DFT results

| Formula | Symmetry | Functional | Valence-band spin-splitting energy [meV] | k-linear spin-splitting coefficient of the valence band [eV Å] | Conduction-band spin splitting [meV] | CB spin-splitting coefficient α [eV Å] |
|---|---|---|---|---|---|---|
| monoclinic C2H8AsNO6 | P2_1/c, no. 14 | r2SCAN with spin–orbit coupling | 0.00 | 0.00 | 0.00 | 0.00 |
| monoclinic RbYTiS4 | P2_1/m, no. 11 | r2SCAN with spin–orbit coupling | 0.00 | 0.00 | 0.00 | 0.00 |
| trigonal RbAgZrCl6 | P-31c, no. 163 | r2SCAN with spin–orbit coupling | 0.00 | 0.00 | 0.00 | 0.00 |
| K3Cd2Cl7 | I4/mmm | r2SCAN with spin–orbit coupling | 0.00 | 0.00 | 0.00 | 0.00 |